Simulation summary

* tetragonal As1 Cs2 Sb1 Sr2 in P4mm, #99: DD-RSH-CAM theoretical widest band gap in the vicinity of the Fermi level 2.189 eV, theoretical energy of the lowest unoccupied state relative to the highest occupied state 2.189 eV
* trigonal Mg4 O8 Si1 Sn1 in P3m1, #156, neutral native Sn interstitial, 42-atom cell: DFT (PBEsol) theoretical widest band gap in the vicinity of the Fermi level 1.779 eV, theoretical energy of the lowest unoccupied state relative to the highest occupied state 1.779 eV